PBEsol gives HfZrTiN₃ [I4mm] an atomic volume of 11 A^3/atom.

HSE06 predicts that Ba₃Tm₂S₆ [R3̄c] has a ρ of 5.23 g/cm³ and an energy above the convex hull of competing phases of -1 meV atom⁻¹.

derived from a calculation of effective masses (r²SCAN on HSE06's structure, without spin-orbit coupling) gives double perovskite Ba₂ZnMoO₆ a ⟨m*⟩(heavier carrier)/⟨m*⟩(lighter carrier) in r2SCAN of 1.54.

PBEsol predicts that TiN-gated GaN with a 10-monolayer nitride barrier (layer sequence 9×Al, 1×Ga) and In in channel monolayer 4 at strain ε = −2.2% (remark: planes in order from the GaN) has a carrier density per unit area of 21.3 10¹²/cm², a mean height of the potential barrier of 1.91 eV, a minimum nitride-plane buckling of 0.60 Å, a depth of the two-dimensional electron gas of 7.89 Å and an energy spacing of the quantised sub-bands of 1.16 eV.